Task: estimate the r²SCAN result for BaCu(PO4)F in P212121 (at 300 K).
Answer: heat-carrier mean free path (median) 24 nm, median vg of heat-carrying phonons 2.5 km s⁻¹ and median τ of heat-carrying phonons 8.1 ps

Task: estimate the r2SCAN+U result for MnInO3 in P63cm (at 600 K).
Answer: heat-carrier mean free path (median) 13 nm, median vg of heat-carrying phonons 3.0 km s⁻¹ and median τ of heat-carrying phonons 4.1 ps

Task: estimate the r2SCAN+U result for NiTe6O13 in R-3 (at 300 K).
Answer: heat-carrier mean free path (median) 38 nm, median vg of heat-carrying phonons 2.3 km s⁻¹ and median τ of heat-carrying phonons 13 ps

Task: estimate the r²SCAN result for Sr3FeN3 in Cmcm (at 300 K).
Answer: heat-carrier mean free path (median) 31 nm, median vg of heat-carrying phonons 2.4 km s⁻¹ and median τ of heat-carrying phonons 11 ps

Task: estimate the r²SCAN result for AgCo5S8 in F-43m (at 600 K).
Answer: heat-carrier mean free path (median) 73 nm, median vg of heat-carrying phonons 2.9 km s⁻¹ and median τ of heat-carrying phonons 23 ps

Q: What does r²SCAN give for CoRu7 in #187 (temp. 600 K)?
A: The heat-carrier mean free path (median) is 12 nm, the median vg of heat-carrying phonons is 2.3 km s⁻¹ and the median τ of heat-carrying phonons is 5.9 ps.

Q: What does r2SCAN+U give for SrNiTeO6 in #149 (temp. 300 K)?
A: The heat-carrier mean free path (median) is 32 nm, the median vg of heat-carrying phonons is 2.9 km s⁻¹ and the median τ of heat-carrying phonons is 12 ps.

Q: What does r2SCAN+U give for CoNbO4 in C2/m (at 600 K)?
A: The heat-carrier mean free path (median) is 40 nm, the median vg of heat-carrying phonons is 3.8 km s⁻¹ and the median τ of heat-carrying phonons is 8.3 ps.